Within r²SCAN+rVV10, Pnma PtGe(101)/R-3c Al2O3(01-12) (remark: this method failed a lab check: work of separation) is found to have an ideal work of separation of 1.08 J/m2.

Within r²SCAN+rVV10, Pm-3m YMg(110)/Fm-3m TaC(100) is found to have an ideal work of separation of 2.76 J/m2, a shortest interfacial contact distance of 2.25 Å and a contact potential difference Φ(YMg) − Φ(TaC) of 0.08 eV.

Within r²SCAN+rVV10, Pb(111) on ZrO2(210) (polar orthorhombic hafnia structure) (remark: this method failed a lab check: a work of adhesion's change between two substrates) is found to have an ideal work of separation of 0.61 J/m2, a work of adhesion (capped at twice the metal surface energy) of 0.61 J/m2 and a Young–Dupré contact angle of 72 degrees.

Pbcm TlF(001)/P63/m Ba4Ta2O9(0001) was studied in r²SCAN+rVV10, where its ideal work of separation equals 0.75 J/m2, its shortest interfacial contact distance equals 2.45 Å and its interfacial dipole energy equals 2.39 eV.

I-4 Ni3P(100)/Pnnm RuAs2(101) was studied in r²SCAN+rVV10 (remark: this method failed a lab check: work of separation), where its ideal work of separation equals 2.94 J/m2.

Within r²SCAN+rVV10, P6/mmm HfB2(10-11)/Fm-3m MgO(100) (remark: this method failed a lab check: work of separation) is found to have an ideal work of separation of 1.23 J/m2.

Pnma Co2Si(001)/F-43m GaSb(110) was studied in r²SCAN+rVV10 (remark: this method failed a lab check: work of separation), where its ideal work of separation equals 2.29 J/m2.

Within r²SCAN+rVV10, F-43m ScNiSb(110) on Fm-3m MgO(100) is found to have an ideal work of separation of 0.772 J/m2, a shortest interfacial contact distance of 2.27 Å and an interfacial dipole energy of 1.87 eV.

F-43m BeS(110)/R-3c Al2O3(01-12) was studied in r²SCAN+rVV10, where its ideal work of separation equals 1.32 J/m2, its shortest interfacial contact distance equals 1.64 Å and its interfacial dipole energy equals 1.86 eV.

the Pb(001)–TaN-terminated TaN(0001) (ε-TaN structure) interface was studied in r²SCAN+rVV10, where its ideal work of separation equals 1.08 J/m2, its work of adhesion (capped at twice the metal surface energy) equals 0.93 J/m2, its Young–Dupré contact angle equals 0 degrees and its equilibrium interfacial distance d0 equals 2.37 Å.

Within r²SCAN+rVV10, F-43m AlSb(110)/Fddd RuAl2(111) is found to have an ideal work of separation of 1.64 J/m2, a shortest interfacial contact distance of 2.47 Å and an interfacial dipole energy of 0.284 eV.

R-3m KLaO2(0001) on Fm-3m ZrO2(111) was studied in r²SCAN+rVV10, where its ideal work of separation equals 0.301 J/m2, its shortest interfacial contact distance equals 3.09 Å and its interfacial dipole energy equals -1.63 eV.

I-42m Cu2WS4(001)/Fd-3m Ge(100) was studied in r²SCAN+rVV10, where its ideal work of separation equals 0.458 J/m2, its shortest interfacial contact distance equals 2.40 Å and its interfacial dipole energy equals 0.490 eV.

P63/mmc Ta4AlC3(0001)/Fm-3m HfO2(111) was studied in r²SCAN+rVV10 (remark: this method failed a lab check: work of separation), where its ideal work of separation equals 1.69 J/m2.

P-3m1 CaCd2As2(10-11)/P42/ncm AuI(001) was studied in r²SCAN+rVV10, where its ideal work of separation equals 0.28 J/m2, its shortest interfacial contact distance equals 3.22 Å and its interfacial dipole energy equals 0.24 eV.

Within r²SCAN+rVV10, I-42m Cu2ZnSiTe4(001)/I-42d AgAlSe2(101) is found to have an ideal work of separation of 0.42 J/m2, a shortest interfacial contact distance of 2.38 Å and an interfacial dipole energy of -0.51 eV.